First-principles data

With r2SCAN+rVV10, we obtain for Se5Sr6Te in No. 12 (T = 300 K) a cubic forces at classical thermal displacements percent of harmonic of 19 and a four phonon percent of heat carrying phonons scattering of 13.
Calculations on O12PbSnSr8 in No. 148 (+1% uniaxial deformation along [11-20]) with r²SCAN yield a median energy of the optical transitions of 8.663 eV, an energy relative to the unstrained cell of 0.445 meV/atom and a uniaxial stress, positive in tension of 1.020 GPa.
Calculations on CsMo3S3 in No. 176 with r²SCAN yield a density of 5.05 g/cm³.
Calculations on Sr2Pt3Sn in R-3m (on the lattice of Sr2Rh3Sn) with HSE06 yield a density of states within about 0.2 eV of the Fermi level of 0.385 states/eV per atom.
Calculations on N4Sc4Zr in No. 87 with r²SCAN yield a states at the Fermi level per eV per atom of its element (Sc 3d) of 0.35, a states at the Fermi level per eV per atom of its element (Zr 4d) of 0.72 and a states at the Fermi level per eV per atom of its element (N 2p) of 0.048.
With r²SCAN, we obtain for AgMg11Y in No. 12 a plasma frequency of 4.31 eV, a rms Fermi velocity of 6.55 ×10⁵ m/s, a resistivity times mean free path of 18.6 ×10⁻¹⁶ Ω m², a lowest plasma frequency of 3.93 eV, a highest plasma frequency of 4.98 eV and a resistivity times mean free path along best axis of 14.7 ×10⁻¹⁶ Ω m².
Calculations on AlMo3 in No. 225 with PET-OMat-S (machine-learned potential) yield an energy of formation of 0.0 eV per atom.
With GW (G0W0 from r2SCAN), we obtain for Ca3Al2N4 in C2/c a computed least direct gap of 4.42 eV, a quasiparticle weight at valence top of 0.77 and a quasiparticle weight at conduction bottom of 0.81.
With r2SCAN with HSE06 band edges, we obtain for fluorine substituting for oxygen in GeMgO6Te in No. 163 (equilibrated with the crystal's decomposition phases) a formation energy with Fermi level in mid gap of 0.98 eV.
With r²SCAN, we obtain for Hf migration by the interstitial mechanism in SiGe in F-43m (ordered zinc-blende, charge +1, unpaired electrons: 3) (remark: If the spin changes on the way, to 1 unpaired electrons, the barrier in r2SCAN could be as low as 1.88 eV; If the spin changes on the way, to 1 unpaired electrons, the barrier in HSE06 could be as low as 1.95 eV) a migration barrier (in all three dimensions) of 2.15 eV.
Calculations on a cubic LuMg (100)/tetragonal Ga2AsP (001) [zincblende (100)] stack with r2SCAN+rVV10 (remark: this method failed a lab check: work of separation) yield a work of separation of 2.91 J/m².
Calculations on In3SnSr4 in No. 25 with r²SCAN yield a states at Fermi level with spin-orbit coupling of 0.33 per eV per atom.
With r2SCAN+SOC, we obtain for CoCr2Te4 in No. 12 a spin magnetisation of 0.54 T.
With r2SCAN shifted to the HSE06 gap, we obtain for AcCdIO6 in P312 a refractive index at long wavelengths of 1.86, an electronic permittivity of 3.45, a refractive index at 589 nm of 1.89, a birefringence at long wavelengths of 0.028, a birefringence at 589 nm of 0.029 and a Abbe number of 42.
With r2SCAN+rVV10, we obtain for Sn2ICl3 in C2/m an energy of formation of -1.0 eV per atom.
With DD-RSH-CAM, we obtain for interstitial H in Zr2ON2 in P1 a transition level above valence band (+1/-1) of 2.28 eV and a transition level below conduction band (+1/-1) of 0.66 eV.